Calculated properties

compound; space group; functional; remark; result
Rb₇NaBaCu; #164; r²SCAN; -; "cell volume (Z = 2) 1457 Å³; volume per atom 72.86 Å³"
WTiSiN; #25; r2SCAN+D3(BJ)-ATM; -; "cell volume 50.42 Å³; number of formula units Z 1"
Heusler TiCu₂In; #225; PBEsol; -; cell volume (16 atoms) 234.0 Å³
CePu₃I₈; #12; r2SCAN+rVV10; -; "cell volume 979.4 Å³; number of atoms in the cell 24"
Cu₃TaSSe₃; #160; BEEF-vdW; -; cell volume (hexagonal axes, 24 atoms) 563.3 Å³
Rb₂CdZn₂O₄; #12; MACE-MPA-0 (machine-learned potential); -; "cell volume 306.3 Å³; number of atoms in the cell 18"
TiPdAu₃; #8; LDA; -; "cell volume 155.3 Å³; number of atoms in the cell 10"
Hf5Co4Pd; P4/mmm; r²SCAN; -; cell volume (10 atoms) 163.7 Å³
SrCu₂SiS₄; #121; PET-OMAD-S (machine-learned potential); -; "cell volume (16 atoms) 306.5 Å³; volume per atom 19.16 Å³"
Hf₃GeO₈; #71; PET-OMat-S+D3(BJ) (machine-learned potential); -; "cell volume (24 atoms) 283.4 Å³; volume per atom 11.81 Å³"
In4AlAs5; I-4m2; PBEsol; -; "cell volume 540.4 Å³; number of formula units Z 2; volume per atom 27.02 Å³"
InAl₃As₃P; #6; PET-MAD-S 1.6 (machine-learned potential); -; "cell volume 188.6 Å³; number of atoms in the cell 8; volume per atom 23.57 Å³"
CaZnGa₂; #166; PBEsol; -; "cell volume (hexagonal axes, 12 atoms) 244.3 Å³; volume per atom 20.36 Å³"
CsI₃; #62; PET-OMAD-S+D3(BJ) (machine-learned potential); -; "cell volume 660.8 Å³; number of atoms in the cell 16"
BaGaPO; P3m1; r²SCAN; -; "cell volume (Z = 1) 87.13 Å³; volume per atom 21.78 Å³"
NaScSTe; #9; PBEsol; doubtful: it relaxed to a cell whose proportions differ from the given one's by over 8%; "cell volume (Z = 4) 398.1 Å³; volume per atom 24.88 Å³"